Computed values

Crystal, Space group, Method, Remark, Result
CoGe4Ir3, "Pm, No. 6", HSE06 hybrid DFT, doubtful: it relaxed to a cell whose proportions differ from the given one's by over 8%, volume of the unit cell 116.5 Å³; number of formula units Z 1
HgLuO2Y, "I4mm, No. 107", HSE06 hybrid DFT, -, cell volume (10 atoms) 180.9 Å³; volume per atom 18.09 Å³
Sr3MgAl8, P4/mmm, r2SCAN meta-GGA, -, cell volume V (Z = 1) 292.3 Å³
SrIn3, P63/mmc, r2SCAN meta-GGA, -, unit cell volume 231.3 Å³; number of formula units Z 2
C6H4ClIO2S, "P21/c, No. 14", r2SCAN+rVV10, -, unit cell volume (Z = 4) 823.8 Å³
V3BO, Cmcm, r2SCAN meta-GGA, -, volume of the unit cell 198.0 Å³; number of formula units Z 4; volume per atom 9.900 Å³
PtOTe, P3m1, rev-vdW-DF2, -, cell volume V (Z = 1) 49.56 Å³
Au3InSb2, I4/mmm, r2SCAN meta-GGA, -, volume of the unit cell (12 atoms) 278.3 Å³
S2SeSn2Te, "P3m1, No. 156", PBE+D3(BJ), -, volume of the conventional unit cell (6 atoms) 151.4 Å³
NiTi7N8, Fm-3m, r2SCAN meta-GGA, -, volume of the conventional unit cell 604.8 Å³; number of atoms in the cell 64
MnThF8, Amm2, r2SCAN meta-GGA, -, unit cell volume 311.4 Å³; number of atoms in the cell 20
rhombohedral Ba2BiO6Ta, -, DFT (PBE), -, "unit cell volume (hexagonal axes, Z = 3) 483.6 Å³"
CoLa2NiSe6, "R-3, No. 148", DFT (PBE), -, "unit cell volume (hexagonal axes, Z = 3) 649.4 Å³; volume per atom 21.65 Å³"
AsSbSeY3, "C2, No. 5", r2SCAN meta-GGA, -, unit-cell volume 314.3 Å³; number of atoms in the cell 12; volume per atom 26.19 Å³
Zn4SSe3, Pc, DFT (PBEsol), -, unit cell volume 345.4 Å³; number of formula units Z 2; volume per atom 21.59 Å³
Cl6CsInTl2, "R3, No. 146", PET-OMat-S (machine-learned potential), -, cell volume V (hexagonal axes) 1107 Å³; number of atoms in the cell 30; volume per atom 36.90 Å³
AgPSr2, "R-3m, No. 166", TM, -, "unit cell volume (hexagonal axes, 12 atoms) 383.9 Å³; volume per atom 31.99 Å³"
CoH6K3O6, "R-3c, No. 167", r2SCAN+rVV10, -, "volume of the unit cell (hexagonal axes, Z = 6) 1020 Å³; volume per atom 10.62 Å³"
Ni2Si (dinickel silicide), "P-62m, No. 189", r2SCAN meta-GGA, -, unit cell volume (9 atoms) 96.48 Å³
AsB5N2P2, "Cm, No. 8", HISS, -, unit cell volume 186.3 Å³; number of formula units Z 2
EuPdCd, Pnma, PBE+U, -, volume of the conventional unit cell 297.5 Å³; number of formula units Z 4
Mg30MnO32Sr, "P4/mmm, No. 123", r2SCAN+U, -, unit cell volume (Z = 1) 617.0 Å³; volume per atom 9.640 Å³
K3CrMn2P3, Cmme, r2SCAN meta-GGA, -, cell volume V (Z = 4) 820.1 Å³
Hf2Mg, "C2/m, No. 12", mBEEF, -, unit cell volume 131.3 Å³; number of atoms in the cell 6; volume per atom 21.88 Å³